DFT results

## RbFe3O5 [P-1, no. 2]
r²SCAN results
magnetic moment per formula unit: 0.00 μB

## AgHgVO4 [C2, no. 5]
r2SCAN+rVV10 results
net magnetic moment: 0.00 μB per formula unit

## Bi2Fe4O9 [Pbam, no. 55]
r2SCAN+U results
total spin moment per formula unit: 0.00 μB

## Tm6Zn23 [Fm-3m]
r²SCAN results
remark: 4f moments left out
magnetic moment: 0.00 μB per formula unit

## SrHfZr2N4 [R-3m, no. 166]
r²SCAN results
magnetic moment: 0.00 μB/formula unit

## RhAgP2O8 [C2/m, no. 12]
r²SCAN results
remark: another spin order may be lower
net magnetic moment: 0.87 μB per formula unit

## MnCo4Ni2 [Cm, no. 8]
r²SCAN results
remark: another spin order may be lower
net magnetic moment: 12.22 μB per formula unit

## Ti5NbSb2 [P-4m2, no. 115]
r2SCAN+rVV10 results
magnetic moment per formula unit: 4.36 μB

## MgSn2O5 [Cmcm, no. 63]
HSE results
magnetic moment: 0.00 μB per formula unit

## RuAl2Sn4 [I4/mmm, no. 139]
r²SCAN results
net moment: 0.00 μB/formula unit

## Sr4ZnSi3 [Pmm2, no. 25]
r²SCAN results
total magnetic moment per formula unit: 0.00 μB

## SrThSc2Si2 [I4mm, no. 107]
GGA-PBEsol results
net moment per formula unit: 0.00 μB

## CsRb3Mn2Sb4 [Amm2, no. 38]
GGA-PBEsol results
remark: another spin order may be lower
total spin moment per formula unit: 6.76 μB

## MnZn2 [I41/amd, no. 141]
r²SCAN results
total spin moment per formula unit: 0.00 μB

## C15 HoAl2
PBEsol+SOC results
remark: not the ground state
net moment per formula unit: 3.54 μB

## CrFe4 [I4/mmm, no. 139]
rVV10 results
remark: doubtful; another spin order may be lower
total spin moment: 8.16 μB/formula unit

## hexagonal BaVSe3
r²SCAN results
magnetic moment per formula unit: 1.01 μB

## FeSbO4 [I41md]
HSE03 results
net magnetic moment: 0.00 μB/formula unit

## perovskite YRuO3
GGA-PBEsol results
remark: other calculations of this phase find no net moment
total magnetic moment per formula unit: 0.92 μB

## CsH4F5 [I-4, no. 82]
r²SCAN results
total magnetic moment: 0.00 μB/formula unit

## BaAuSb [P63/mmc]
r2SCAN+rVV10 results
total spin moment: 0.00 μB per formula unit

## PtIBr [P-1]
r2SCAN+rVV10 results
net moment: 0.00 μB/formula unit

## Cu2MnPbS4 [I-42m, no. 121]
GGA-PBE results
remark: another spin order may be lower
total spin moment: 3.05 μB per formula unit

## spinel HgCr2Se4
PBE+U results
total magnetic moment: 6.00 μB per formula unit

## RbPaS3 [I4/mcm, no. 140]
HSEsol results
magnetic moment: 0.00 μB per formula unit

## Lu8Y7GaO16(O2)8 [Cm, no. 8]
r²SCAN results
magnetic moment: 0.00 μB per formula unit

## BaSrCaFeSe6 [P42/mmc, no. 131]
SOGGA results
remark: another spin order may be lower
magnetic moment per formula unit: 2.59 μB

## CrMnO2F2 [Cmmm]
r²SCAN results
remark: another spin order may be lower
total magnetic moment per formula unit: 7.00 μB

## RbInBr4 [Pnna, no. 52]
HSE results
magnetic moment: 0.00 μB/formula unit

## Li2MnSnSe4 [I-4, no. 82]
TASK results
magnetic moment: 0.00 μB/formula unit

## KHg2NbMo2Te2Se4 [Amm2, no. 38]
r2SCAN+rVV10 results
total magnetic moment: 0.00 μB per formula unit

## La2Ni4GaSi3 [P-4m2, no. 115]
r²SCAN results
magnetic moment per formula unit: 0.00 μB